Within r2SCAN meta-GGA, AgCa5Pt4 in P4/mmm is found to have an ε″ (interband, 3 eV) of 4.4 and an ε″ (interband, 5 eV) of 4.0.
Ca2In4Bi3 in C2/m was studied in r²SCAN+rVV10, where its ε″ (interband, 0.5 eV) equals 119, its ε″ (interband, 0.75 eV) equals 77, its ε″ (interband, 1 eV) equals 59, its ε″ (interband, 1.25 eV) equals 45, its ε″ (interband, 1.5 eV) equals 36 and its ε″ (interband, 2 eV) equals 26.
Within r2SCAN meta-GGA, GeHfPt in Pnma is found to have an ε″ (interband, 3 eV) of 18 and an ε″ (interband, 5 eV) of 11.
Within r2SCAN meta-GGA, Al9Ir2Sr in P6/mmm is found to have an ε″ (interband, 0.5 eV) of 8.5, an ε″ (interband, 0.75 eV) of 5.2, an ε″ (interband, 1 eV) of 12, an ε″ (interband, 1.25 eV) of 18, an ε″ (interband, 1.5 eV) of 16 and an ε″ (interband, 2 eV) of 30.
Within r2SCAN meta-GGA, Cu2Zn15Zr2 in R-3m is found to have an ε″ (interband, 3 eV) of 22 and an ε″ (interband, 5 eV) of 7.9.
Within r2SCAN meta-GGA, Cu5ZnGa2 in I4/mmm is found to have an ε″ (interband, 3 eV) of 7.7 and an ε″ (interband, 5 eV) of 7.1.
Ta3Cr3C in Fd-3m was studied in r2SCAN meta-GGA, where its ε″ (interband, 3 eV) equals 19 and its ε″ (interband, 5 eV) equals 12.
Cr23C6 in Fm-3m was studied in r2SCAN meta-GGA, where its ε″ (interband, 3 eV) equals 25 and its ε″ (interband, 5 eV) equals 10.
AuCuZn5 in Imma was studied in r2SCAN meta-GGA, where its ε″ (interband, 3 eV) equals 13 and its ε″ (interband, 5 eV) equals 3.8.
Within r2SCAN meta-GGA, ScAuIn2 in P4/mmm is found to have an ε″ (interband, 3 eV) of 13 and an ε″ (interband, 5 eV) of 7.6.
Within r²SCAN+rVV10, Ba3Ge2Te6 in I4/mmm is found to have an ε″ (interband, 0.5 eV) of 6.5, an ε″ (interband, 0.75 eV) of 4.3, an ε″ (interband, 1 eV) of 2.8, an ε″ (interband, 1.25 eV) of 3.0, an ε″ (interband, 1.5 eV) of 4.8 and an ε″ (interband, 2 eV) of 2.6.
ScRh6Ga5 in Cmmm was studied in r2SCAN meta-GGA, where its ε″ (interband, 0.5 eV) equals 20, its ε″ (interband, 0.75 eV) equals 25, its ε″ (interband, 1 eV) equals 23, its ε″ (interband, 1.25 eV) equals 22, its ε″ (interband, 1.5 eV) equals 19 and its ε″ (interband, 2 eV) equals 15.
Zn4Ga4Al in I4/mmm was studied in r2SCAN meta-GGA, where its ε″ (interband, 3 eV) equals 6.6 and its ε″ (interband, 5 eV) equals 1.1.
C2InSnZr4 in P-6m2 was studied in r2SCAN meta-GGA, where its ε″ (interband, 3 eV) equals 13 and its ε″ (interband, 5 eV) equals 12.
Within r2SCAN meta-GGA, Zr3NbZn2 in Cmmm is found to have an ε″ (interband, 3 eV) of 16 and an ε″ (interband, 5 eV) of 8.9.
ScAu in P21/m was studied in r2SCAN meta-GGA, where its ε″ (interband, 3 eV) equals 9.0 and its ε″ (interband, 5 eV) equals 6.4.